crystal & space group & system & theory & harmonic lattice specific heat at T = 298 K at the r²SCAN+U level [J/(mol K)] \\
\hline
K2FeGeO4 & I-4 & - & harmonic phonons (r2SCAN+U, with PBEsol+U's Born charges) & 162.4 \\
3R-copper aluminum oxide (CuAlO2) & - & element: Cu & r2SCAN+U, harmonic, at constant volume & 70.0 \\
ScV3O9 & C2/c & - & r2SCAN+U, harmonic, at constant volume & 234 \\
NaCuO$_{2}$ (sodium cuprate(III)) & #62 & - & r2SCAN+U, harmonic, at constant volume & 77.6 \\
Bi$_{2}$NiO$_{6}$ & #136 & - & r2SCAN+U, harmonic, at constant volume & 177.3 \\